Compound & Symmetry & System & experiment & Theory & Remark & Result \\
\hline
trigonal Pb$_3$Mg$_5$S$_8$ & P3m1 & - & - & PET-OMat-S (machine-learned potential) & - & formation enthalpy -1.0 eV/atom \\
orthorhombic Rb$_4$U$_3$O$_{10}$ & Cmmm & - & - & r2SCAN+U shifted to the HSE06 gap & - & refractive index n$_a$ at 589 nm 2.01; real part of the refractive index for E ∥ b at 589 nm 2.02; refractive index at 589 nm for light polarized along c 2.01 \\
monoclinic MgTi$_2$O$_5$ & P2$_1$ & - & - & DFT-r2SCAN & - & elastic stiffness constant C$_{11}$ 287 GPa; elastic stiffness constant C$_{12}$ 91.1 GPa; elastic stiffness constant C$_{13}$ 159 GPa; elastic stiffness constant C$_{22}$ 269 GPa; elastic stiffness constant C$_{23}$ 111 GPa; elastic stiffness constant C$_{33}$ 302 GPa \\
Nb$_{0.67}$Ta$_{0.14}$Ga$_{0.1}$Ti$_{0.09}$O$_{2.355}$ glass & - & - & - & r2SCAN with HSE06's shift & a learned potential made the glass & computed E$_g$ (Tauc) 4.323 eV; refractive index at 633 nm 2.068 \\
trigonal NiTiB$_6$N$_6$F$_6$ & P312 & - & - & DFT-HSE06 & - & computed band-gap energy 1.7 eV \\
tetragonal V$_5$Pd & P4/mmm & - & - & DFT (LDA) & doubtful: it includes the strain energy of another functional's geometry & formation enthalpy -0.1 eV/atom \\
LaScAs2 & R-3m & - & - & DFT-r2SCAN & - & absorption cross section per particle volume (C$_{abs}$/V) for a small sphere immersed in water, 400 to 700 nm 11 μm²/μm³; absorption cross section per particle volume (C$_{abs}$/V) for a small sphere immersed in water, 700 to 1350 nm 4.3 μm²/μm³ \\
cubic ScAu$_4$Sn & F$\bar{4}$3m & - & - & DFT-PBEsol & - & highest zone-center phonon frequency of the computed cell 226.2 1/cm; ν$_H$ 0.438 \\
tetragonal Hf$_2$ZnIn & P4/mmm & - & - & DFT-r2SCAN & - & Hf 5d projected DOS at the Fermi level (states/eV per Hf atom) 1.32; Zn 3d projected DOS at the Fermi level (states/eV per Zn atom) 0.030; In 5s projected DOS at the Fermi level (states/eV per In atom) 0.012; In 5p projected DOS at the Fermi level (states/eV per In atom) 0.21 \\
tetragonal AgAuZnGeTe$_4$ & I$\bar{4}$ & - & - & DFT-PBEsol & - & formation enthalpy -0.1 eV/atom \\
LaPd$_5$ contact to Cd$_2$SeTe(110) & - & - & - & DFT-r2SCAN & - & γ$_{int}$ -0.12 J/m² \\
orthorhombic Ga$_2$Sb$_4$N$_3$As$_3$ & Pmm2 & using the Ga$_2$Al$_4$N$_3$As$_3$ cell parameters & - & DFT-HSE06 & - & D(E) averaged from about 0.4 eV below to about 0.4 eV above E$_F$ 0.280 states/eV per atom \\
Lu2W3O12 & Pbcn & - & - & r2SCAN shifted to the HSE06 gap & - & optical absorption edge at 1 μm⁻¹ (direct transitions only) 6.31 eV; computed absorption onset relative to the band gap 0.08 eV; optical absorption edge at 10 μm⁻¹ (direct transitions only) 6.47 eV; absorption coefficient at 589 nm from direct transitions 0.00 per μm; ideal solar cell efficiency η (thickness L = 0.5 μm, direct absorption) 0.0 % \\
beta-TeI & C2/m & neutral missing Te atom (3-fold site), supercell size: 24 atoms & undoped TeI (β, C2/m): band gap 0.78 eV (single crystal, thermal gap from conductivity, electrical conductivity vs temperature) & HSE06+D3(BJ) & - & computed widest gap in the density of states around E$_F$ 1.279 eV; computed energy separation between the highest filled and lowest empty states 1.279 eV \\
tetragonal BeZnSn$_2$As$_4$ & I$\bar{4}$ & evaluated at temperature T = 300 K & - & DFT-r2SCAN & - & lattice thermal conductivity along the a axis 19 W/mK; lattice thermal conductivity along [010] 19 W/mK; phonon thermal conductivity parallel to c 17 W/mK \\
tetragonal InAsS$_4$ & I$\bar{4}$ & holes & - & HSE06 + SOC & - & thermoelectric power at 600 K and a carrier density of 1e+18 cm⁻³ 741 μV/K; thermoelectric power at 600 K and a carrier density of 1e+19 cm⁻³ 543 μV/K; thermoelectric power at 600 K and a carrier density of 1e+20 cm⁻³ 349 μV/K; thermoelectric power at 600 K and a carrier density of 1e+21 cm⁻³ 179 μV/K \\
Rh3TeBr7 & P3m1 & - & - & r2SCAN+rVV10 & - & ab-plane hole mass 4.8 m₀; hole effective mass along the c axis 7.3 m₀ \\
monoclinic Li$_2$HfS$_3$ & C2/m & - & - & DFT-r2SCAN & - & Pugh's ratio B/G 1.46; longitudinal sound velocity v$_L$ 4.69 km/s; sound velocity v$_T$ (shear mode) 2.81 km/s; mean acoustic wave velocity 3.11 km/s; Debye temperature (Θ$_D$) 355 K; minimum lattice thermal conductivity 0.84 W/mK \\
Li2Pb3NpS6 & C2/m & - & - & DFT-r2SCAN & - & hole effective mass m$_h$* at 2° from [001] 0.59 m₀; effective mass of holes at 2° to the bc-plane normal 1.6 m₀; hole effective mass along the b axis 1.8 m₀ \\
Ba3MgRh2O9 & P63/mmc & at 600 K & - & DFT-r2SCAN & - & lattice thermal conductivity along the a axis 1.9 W/mK; lattice thermal conductivity along [010] 1.9 W/mK; phonon thermal conductivity parallel to c 2.0 W/mK \\
rhombohedral Mg$_3$Zn$_4$O$_7$ & R3m & - & - & AM05 & - & computed band-gap energy 1.4 eV \\
orthorhombic Ta$_2$Pd$_3$Se$_8$ & Pbam & Pd-on-Ta antisite & - & r2SCAN with HSE06 band edges & - & number of unpaired electrons (q = +1) 0.00; number of unpaired electrons (q = 0) 1 \\
triclinic C$_{25}$H$_{28}$O$_4$ & P1 & - & - & r2SCAN+rVV10 & - & m$_e$* 11.00 m₀ \\
tetragonal Cu$_2$ZnO$_4$ & I4$_1$/amd & holes & - & r2SCAN + SOC & The undoped crystal's own electrons and holes change the coefficient by 10 μV/K or more up to 10¹⁹ per cm³ at 600 K and up to 10²⁰ at 900 K, and the second set's often at heavier doping and lower temperature too. Those values, of which some even have their sign reversed, hang on the gap, and on giving electrons and holes the same relaxation time. r2SCAN usually makes a gap too narrow. HSE06 gives these bands a gap of 2.26 eV & thermoelectric power at 900 K and a carrier density of 1e+18 cm⁻³ -179 μV/K; thermoelectric power at 900 K and a carrier density of 1e+19 cm⁻³ -130 μV/K; thermoelectric power at 900 K and a carrier density of 1e+20 cm⁻³ 262 μV/K; thermoelectric power at 900 K and a carrier density of 1e+21 cm⁻³ 290 μV/K \\